We ran optB88-vdW on CoWF$_6$ in R$\bar{3}$, no. 148 and found that its magnetic moment per formula unit is 1.00 μB. We ran r2SCAN meta-GGA on Sr3La4O9 in Cc and found that its total spin moment is 0.00 μB per formula unit. When Ni$_3$Bi$_2$S$_2$ in C2/m, no. 12 is calculated with r2SCAN meta-GGA, the net magnetic moment is 0.00 μB/formula unit. We ran r2SCAN meta-GGA on Ti3RhH4 in P4/mmm and found that its total magnetic moment per formula unit is 0.00 μB. When La$_2$YGe$_6$ in Amm2, no. 38 is calculated with r2SCAN meta-GGA, the total spin moment is 0.00 μB/formula unit. When Cu$_2$GeO$_3$ in Cc, no. 9 is calculated with r2SCAN meta-GGA, the total magnetic moment is 0.00 μB per formula unit. We ran r2SCAN meta-GGA on Rh$_2$GaGe$_2$ in P$\bar{3}$m1, no. 164 and found that its total spin moment per formula unit is 0.00 μB. We ran r²SCAN+U on MnF$_3$ in Immm, no. 71 (remark: the magnetic order is undecided) and found that its net magnetic moment is 4.0 μB per formula unit.